According to PET-OMAD-S (machine-learned potential), Pd<sub>4</sub>In<sub>3</sub>Ca in #229 has a polycrystalline shear wave velocity of 1.849 km s⁻¹ and a Debye temperature from elastic wave velocities of 238.0 K.